DFT results

When YPtSb in F-43m is calculated with r2SCAN meta-GGA, the volume of the unit cell is 285.5 Å³ and the number of formula units Z is 4.
We ran MACE-MPA-0 (machine-learned potential) on VCoSi in F4̄3m, no. 216 and found that its volume of the conventional unit cell (Z = 4) is 163.8 Å³.
We ran BEEF-vdW on NaAuS2 in P4/mbm and found that its cell volume (8 atoms) is 177.0 Å³.
We ran r2SCAN meta-GGA on TiMo₇ in P4/mmm, no. 123 and found that its volume of the conventional unit cell is 124.8 Å³, its number of formula units Z is 1 and its volume per atom is 15.60 Å³.
When Co₃Ir₅ in C2/c, no. 15 is calculated with r2SCAN meta-GGA, the unit cell volume is 420.5 Å³, the number of atoms in the cell is 32 and the volume per atom is 13.14 Å³.
When rock-salt titanium carbide is calculated with GFN1-xTB (tight binding), the volume of the unit cell is 78.38 Å³ and the number of atoms in the cell is 8.
We ran r2SCAN+rVV10 on K₂Sr₂Mg₅Ti₂Sb₆TeO₃₀ in P3, no. 143 and found that its unit-cell volume is 614.4 Å³ and its number of atoms in the cell is 48.
When Cu₂Ag₃Sn in Cmmm, no. 65 is calculated with r2SCAN meta-GGA, the volume of the conventional unit cell is 196.0 Å³ and the number of atoms in the cell is 12.
We ran r2SCAN meta-GGA on Ca₂Ir₃PdGe₄ in P4̄m2, no. 115 and found that its volume of the conventional unit cell is 181.4 Å³ and its number of atoms in the cell is 10.
When tin dioxide in P6₂22, no. 180 is calculated with RPBE+D3, the unit cell volume (9 atoms) is 209.9 Å³ and the volume per atom is 23.33 Å³.
We ran PBEsol+D3 on CaSn₂O₅ in C2/c, no. 15 and found that its cell volume V is 443.4 Å³ and its number of formula units Z is 4.
We ran r2SCAN meta-GGA on Co₂Pd₂Be₃Al in P4/mmm, no. 123 and found that its volume of the conventional unit cell is 84.16 Å³ and its number of atoms in the cell is 8.
When ordered TaAs₀.₄P₀.₆ in P6̄m2, no. 187 is calculated with PET-OMat-S (machine-learned potential), the volume of the unit cell (10 atoms) is 165.5 Å³.
When Al₃GaAs₄ in P4̄3m, no. 215 is calculated with PET-MAD-S 1.6 (machine-learned potential), the unit cell volume is 183.2 Å³ and the number of formula units Z is 1.
When hcp nickel in P6₃/mmc, no. 194 is calculated with r2SCAN meta-GGA, the unit cell volume is 21.07 Å³, the number of atoms in the cell is 2 and the volume per atom is 10.54 Å³.
We ran r2SCAN+rVV10 on CdSn₂I₆ in C2/m, no. 12 and found that its cell volume V is 706.9 Å³ and its number of formula units Z is 2.
We ran DFT (PBEsol) on Zr₆N in P3̄1m, no. 162 and found that its cell volume (Z = 1) is 139.6 Å³ and its volume per atom is 19.94 Å³.
We ran DFT (PBE) on 2H-gallium phosphide and found that its unit cell volume is 83.44 Å³ and its number of formula units Z is 2.
When Dy₃S₂Cl₅ in Pnma, no. 62 is calculated with r2SCAN+rVV10, the volume of the conventional unit cell (Z = 4) is 914.4 Å³.
We ran SevenNet-l3i5 (machine-learned potential) on anti-CdI2-type dititanium oxide and found that its conventional cell volume is 36.99 Å³ and its number of formula units Z is 1.
When Mn4GeP in Pnma is calculated with r2SCAN meta-GGA, the cell volume is 332.2 Å³ and the number of atoms in the cell is 24.
When PbTa₂O₇ in C2/c, no. 15 is calculated with r2SCAN meta-GGA, the cell volume (40 atoms) is 506.8 Å³.
When Ca₄Ir₂InGaN₂ in I4/mmm, no. 139 is calculated with rev-vdW-DF2, the unit cell volume is 389.7 Å³, the number of formula units Z is 2 and the volume per atom is 19.49 Å³.
We ran DFT (PBE) on FeCoPtPdNi₈ in Pm, no. 6 and found that its volume of the conventional unit cell (12 atoms) is 142.0 Å³.
When Ta₅Ni₄Os₃ in P4/mmm, no. 123 is calculated with r2SCAN meta-GGA, the unit cell volume is 172.7 Å³ and the number of formula units Z is 1.
We ran PET-OMat-S (machine-learned potential) on SrCuSn in P4/nmm, no. 129 and found that its unit cell volume (Z = 2) is 158.4 Å³.
When CaNi₂Ge₂ in I4/mmm, no. 139 is calculated with PET-MAD-S 1.6 (machine-learned potential), the cell volume V is 163.6 Å³, the number of atoms in the cell is 10 and the volume per atom is 16.36 Å³.
When W₂MoS₄Se₂ in Cm, no. 8 is calculated with PBE+D3(BJ), the cell volume (Z = 2) is 325.9 Å³ and the volume per atom is 18.11 Å³.
When ZnSe in Fm-3m is calculated with PET-OMat-S (machine-learned potential), the unit cell volume (8 atoms) is 155.8 Å³.
When LiTiRhPb in F4̄3m, no. 216 is calculated with rVV10, the volume of the unit cell is 267.6 Å³ and the number of atoms in the cell is 16.
When Rb3KZn2SnPb in Pm is calculated with r2SCAN meta-GGA, the unit cell volume (Z = 1) is 312.1 Å³ and the volume per atom is 39.01 Å³.
When BaAc2PdO5 in P4/mbm is calculated with r2SCAN meta-GGA, the cell volume is 302.8 Å³ and the number of formula units Z is 2.